When Ba2US6 [P42/nmc] is calculated with DFT-PBE, the total magnetic moment is 1.99 μB per formula unit.